Simulation summary

A15 V3Ir
functional: r2SCAN-L
ΔE_f: -0.51 eV atom⁻¹

tetragonal BaAg2Hg2O4 in #125
functional: r2SCAN
ΔE_f: -0.95 eV atom⁻¹

Ac2MgNpS6 in P21/c
functional: r2SCAN+rVV10
magnitude of the Np spin magnetic moment with spin-orbit coupling: 2.74 μ_B
total spin magnetic moment with spin-orbit coupling: 2.87 μB per formula unit

tetragonal MgNi5P in #123
functional: r2SCAN
Re ε_r at 633 nm wavelength: -9.5
optical dielectric constant (imaginary part, 633 nm): 23

NiTi13Sn2O32 in Immm
functional: r2SCAN+U
bulk modulus B_0: 214 GPa

triclinic PS5Cl in #1
functional: r2SCAN+rVV10
energy above the ground-state hull: 30 meV/atom
energy of cohesion: 3.12 eV atom⁻¹
D_calc: 2.05 g/cc

α-P4S3I2
functional: r2SCAN+rVV10
density of states effective mass for electrons: 4.6 m_0
effective density of states at the conduction band edge at 300 K: 2.4e+20 cm^-3
spacing of the two lowest CBs: 0.00 eV
hole effective mass: 4.9 m_0
hole DOS effective mass: 4.5 m_0
hole effective density of states (Nv) at 300 K: 2.4e+20 cm^-3

tetragonal YZnAsO in #129, arsenic vacancy, optimal growth conditions for forming the defect
functional: r2SCAN with HSE06 band edges
remark: further charges may be stable
defect formation energy ΔH_D,q (q = +1, E_F = E_V): 0.42 eV
defect formation energy ΔH_D,q (q = 0, E_F = E_V): 1.56 eV
defect formation energy ΔH_D,q (q = -1, E_F = E_V): 2.62 eV
defect formation energy ΔH_D,q (q = -2, E_F = E_V): 3.90 eV
defect formation energy ΔH_D,q (q = -3, E_F = E_V): 5.30 eV

cubic Sc4RhAl in #216
functional: r2SCAN
ΔE_f: -0.57 eV atom⁻¹

triclinic C8H9N3O in #2
functional: r2SCAN+rVV10
stiffness coefficient c44: 9.7 GPa
stiffness coefficient c55: 4.0 GPa
stiffness coefficient c66: 3.6 GPa
stiffness coefficient c14: -0.3 GPa
stiffness coefficient c15: -1.6 GPa
stiffness coefficient c16: -2.5 GPa

C6H4N2O4 in P21/c
functional: r2SCAN+rVV10 shifted to the HSE06 gap
refractive index extrapolated to infinite wavelength: 1.86
high-frequency dielectric constant: 3.48
real part of the complex refractive index at 589 nm: 1.95
zero-frequency electronic birefringence Δn(0): 0.306
Δn(589 nm): 0.318
Abbe number: 13

trigonal KTlCr2O8 in #147
functional: r2SCAN shifted to the HSE06 gap
photon energy hν at the 1 per micron onset of direct absorption: 3.57 eV
computed absorption threshold measured from the band-gap energy: 0.13 eV
photon energy hν at the 10 per micron onset of direct absorption: 3.72 eV
absorption coefficient at 589 nm from direct transitions: 0.00 per μm
maximum theoretical PV efficiency for a 0.5-micrometer-thick absorber (direct absorption only): 0.9 %

N in place of Si at the interface of MoSi2(110) on Si(111), 1.95×10¹⁴ per cm²
functional: HSE06
remark: another sort of site lies lower; an idealized interface; the same calculation in r2SCAN failed its lab check
n-SBH shift relative to the undoped interface: 0.13 eV

Sr2GaSbO6 in Fm-3m, holes
functional: HSE06+SOC
Seebeck coefficient (1e+18 cm⁻³ doping, 300 K): 706 μV K⁻¹
Seebeck coefficient (1e+19 cm⁻³ doping, 300 K): 508 μV K⁻¹
Seebeck coefficient (1e+20 cm⁻³ doping, 300 K): 313 μV K⁻¹
Seebeck coefficient (1e+21 cm⁻³ doping, 300 K): 138 μV K⁻¹

Rb2BaH4 in I-42d
functional: r2SCAN
volume per atom: 21.4 Å^3/atom

Cs4Ti3S14 in C2/c
functional: r2SCAN+rVV10
splitting of the top two valence bands: 0.10 eV